When beta-SrNH is calculated with r²SCAN, the highest polar longitudinal optical phonon frequency is 3307 cm-1.
When Ag6CuF8 [C2/m] is calculated with r²SCAN shifted to the HSE06 gap, the computed absorption onset energy minus bandgap is 0.87 eV, the lowest photon energy with direct absorption coefficient α<sub>dir</sub> ≥ 10 μm⁻¹ is 3.66 eV, the coefficient of direct absorption for 589 nm light is 0.00 per μm and the theoretical maximum power conversion efficiency of a 0.5 μm thick solar cell from direct absorption is 5.9 %.
When a BiOCl/ZrSe<sub>2</sub> van der Waals heterostructure is calculated with r²SCAN+rVV10 with HSE06 band edges, the E<sub>c</sub>(top layer) - E<sub>c</sub>(bottom layer) is 0.268 eV.
We ran r²SCAN+rVV10 on Ba2MoN2 [P63/m] (remark: the magnetic order is undecided) and found that its total magnetic moment per atom is 0.04 μ_B/atom.
We ran r²SCAN on LaRh<sub>2</sub>B<sub>2</sub>C [I4/mmm] and found that its ρ(300 K) is 16.0 μΩ cm.
We ran r²SCAN + SOC on electron carriers in thortveitite-type Sc<sub>2</sub>Ge<sub>2</sub>O<sub>7</sub> and found that its largest ratio of power factor to scattering time at 300 K with a thermopower of at least 100 μV/K in magnitude is 8.4 ×10¹⁰ W/(m K² s).
When ScSbSe3 [R3m] is calculated with r²SCAN+D4, the sliding energy barrier is 2.09 meV/Å^2 and the interlayer sliding barrier (at the harder gap if there are two) is 2.09 meV/Å^2.
We ran GGA-PBEsol on Mo<sub>7</sub>Ge [Pm-3] and found that its lowest zone-centre optic mode frequency (negative when imaginary) is 115.8 cm-1, its electron-phonon coupling constant λ is 0.932 and its electron mean free path at 300 K is 2.240 nm.
We ran r²SCAN+rVV10 on Ba<sub>2</sub>MgPt [P3m1] and found that its Ba 5p orbital occupancy per atom is 6.0, its occupied Ba 5p band center relative to the Fermi level is -14.30 eV, its Pt 5d orbital occupancy per atom is 9.5 and its occupied Pt 5d band center relative to the Fermi level is -3.02 eV.
When the (001) surface of Na2TmWO4(PO4) [Ibca] (ending in 2 O over W) is calculated with r²SCAN, the Δz of surface O (positive away from the slab center) is -0.07 angstrom.
We ran r²SCAN+D3(BJ)+SOC on HfTi<sub>2</sub>S<sub>6</sub> [P-31m] and found that its computed band gap E<sub>g</sub> is 0.50 eV.
When C<sub>2</sub>H<sub>5</sub>NO [R3c] is calculated with r²SCAN+rVV10, the E<sub>hull</sub> is 61 meV per atom, the cohesive energy of the solid is 4.32 eV per atom and the mass per unit volume is 1.26 g/cm3.